{"compound": "cesium potassium zinc hydride (CsKZnH4)", "space_group": "Cmcm", "method": "r2SCAN", "electron density of states mass [m_e]": 0.76, "effective density of conduction states at 300 K [per cm³]": 1.7e+19, "distance to the next conduction band [eV]": 0.49, "hole mass [m_e]": 1.4, "hole density of states mass [m_e]": 1.8, "effective density of valence states at 300 K [per cm³]": 6.2e+19}
{"compound": "potassium lithium vanadium fluoride (KLiVF6)", "space_group": "C2", "method": "r²SCAN+U", "electron density of states mass [m_e]": 29, "effective density of conduction states at 300 K [per cm³]": 4e+21, "distance to the next conduction band of its spin [eV]": 0.00, "distance to the conduction bottom of the other spin [eV]": 0.73, "hole mass [m_e]": 38, "hole density of states mass [m_e]": 18}
{"compound": "KSrAsO4", "space_group": "P212121", "method": "r2SCAN", "electron density of states mass [m_e]": 0.46, "effective density of conduction states at 300 K [per cm³]": 7.9e+18, "distance to the next conduction band [eV]": 1.25, "hole mass [m_e]": 10, "hole density of states mass [m_e]": 12, "effective density of valence states at 300 K [per cm³]": 1e+21}
{"compound": "Cs2NaMnO4", "space_group": "P21/m", "method": "r²SCAN+U", "electron density of states mass [m_e]": 8.1, "effective density of conduction states at 300 K [per cm³]": 5.8e+20, "distance to the next conduction band of its spin [eV]": 0.00, "distance to the conduction bottom of the other spin [eV]": 0.73, "hole mass [m_e]": 7.2, "hole density of states mass [m_e]": 5.6}
{"compound": "sodium lanthanum praseodymium sulfide (Na2LaPrS4)", "space_group": "P2/m", "method": "r²SCAN+rVV10", "electron density of states mass [m_e]": 0.96, "effective density of conduction states at 300 K [per cm³]": 2.4e+19, "distance to the next conduction band [eV]": 0.04, "hole mass [m_e]": 1.6, "hole density of states mass [m_e]": 4.5, "effective density of valence states at 300 K [per cm³]": 2.4e+20}
{"compound": "copper magnesium chromium sulfide (Cu2MgCr4S8)", "space_group": "R-3m", "method": "r2SCAN", "electron density of states mass [m_e]": 1.1, "effective density of conduction states at 300 K [per cm³]": 2.7e+19, "distance to the next conduction band of its spin [eV]": 0.55, "distance to the conduction bottom of the other spin [eV]": 0.28, "hole mass [m_e]": 2.5, "hole density of states mass [m_e]": 3.3}
{"compound": "LiPbPuBr6", "space_group": "P-31c", "method": "r²SCAN+rVV10", "electron density of states mass [m_e]": 10, "effective density of conduction states at 300 K [per cm³]": 7.9e+20, "distance to the next conduction band of its spin [eV]": 0.00, "distance to the conduction bottom of the other spin [eV]": 1.55, "hole density of states mass [m_e]": 23, "effective density of valence states at 300 K [per cm³]": 2.8e+21}
{"compound": "calcium manganese niobium oxide (Ca2MnNb2O8)", "space_group": "C2/c", "method": "r²SCAN+U", "electron density of states mass [m_e]": 9.7, "effective density of conduction states at 300 K [per cm³]": 7.6e+20, "distance to the next conduction band of its spin [eV]": 0.00, "hole mass [m_e]": 11, "hole density of states mass [m_e]": 12, "effective density of valence states at 300 K [per cm³]": 1e+21}
{"compound": "CuHPO4", "space_group": "R-3", "method": "r2SCAN", "electron density of states mass [m_e]": 8.9, "effective density of conduction states at 300 K [per cm³]": 6.6e+20, "distance to the next conduction band of its spin [eV]": 0.00, "hole mass [m_e]": 14, "hole density of states mass [m_e]": 16, "effective density of valence states at 300 K [per cm³]": 1.6e+21}
{"compound": "(H3O)Cr(H5O2)F5·2H2O", "space_group": "Pc", "method": "r²SCAN+U+rVV10", "electron density of states mass [m_e]": 7.0, "effective density of conduction states at 300 K [per cm³]": 4.7e+20, "distance to the next conduction band of its spin [eV]": 0.00, "hole density of states mass [m_e]": 24, "effective density of valence states at 300 K [per cm³]": 3e+21, "distance to the next valence band of its spin [eV]": 0.00}
{"compound": "magnesium zinc telluride (MgZnTe2)", "space_group": "Pna21", "method": "r²SCAN+rVV10", "electron density of states mass [m_e]": 0.17, "effective density of conduction states at 300 K [per cm³]": 1.7e+18, "distance to the next conduction band [eV]": 0.16, "hole mass [m_e]": 1.0, "hole density of states mass [m_e]": 1.4, "effective density of valence states at 300 K [per cm³]": 3.9e+19}
{"compound": "Ba2NiTe4O10Cl2", "space_group": "P-1", "method": "r²SCAN+U", "electron density of states mass [m_e]": 3.1, "effective density of conduction states at 300 K [per cm³]": 1.4e+20, "distance to the next conduction band of its spin [eV]": 0.09, "hole mass [m_e]": 27, "hole density of states mass [m_e]": 9.6, "effective density of valence states at 300 K [per cm³]": 7.5e+20}
{"compound": "C2H9N4O4P", "space_group": "Cc", "method": "r²SCAN+rVV10", "electron density of states mass [m_e]": 13, "effective density of conduction states at 300 K [per cm³]": 1.2e+21, "distance to the next conduction band [eV]": 0.00, "hole mass [m_e]": 8.5, "hole density of states mass [m_e]": 11, "effective density of valence states at 300 K [per cm³]": 8.7e+20}
{"compound": "Na4In3AsS8", "space_group": "R-3m", "method": "r2SCAN", "electron density of states mass [m_e]": 0.72, "effective density of conduction states at 300 K [per cm³]": 1.5e+19, "distance to the next conduction band [eV]": 0.00, "hole mass [m_e]": 1.3, "hole density of states mass [m_e]": 4.8, "effective density of valence states at 300 K [per cm³]": 2.7e+20}
{"compound": "CaSbO2At", "space_group": "Cmcm", "method": "r2SCAN", "electron density of states mass [m_e]": 0.91, "effective density of conduction states at 300 K [per cm³]": 2.2e+19, "distance to the next conduction band [eV]": 0.30, "hole mass [m_e]": 0.60, "hole density of states mass [m_e]": 4.0, "effective density of valence states at 300 K [per cm³]": 2e+20}
{"compound": "C10H10ClCrNO3", "space_group": "P-1", "method": "r²SCAN+rVV10", "electron density of states mass [m_e]": 19, "effective density of conduction states at 300 K [per cm³]": 2.1e+21, "distance to the next conduction band [eV]": 0.00, "hole mass [m_e]": 18, "hole density of states mass [m_e]": 12, "effective density of valence states at 300 K [per cm³]": 1.1e+21}